formula & symmetry & method & remark & magnetic moment [μB/formula unit] \\
\hline
Sc2RuFeO6 & C2/m & HSE06 hybrid DFT & another spin order may be lower & 6.0 \\
Y6Fe16Al7 & Fm-3m & DFT (PBE) & another spin order may be lower & 25.06 \\
MnTi2As2O10 & P2_1/c & PBE+U & another spin order may be lower & 5.00 \\
CdMnTe2 & Cm & mBJ & - & 0.00 \\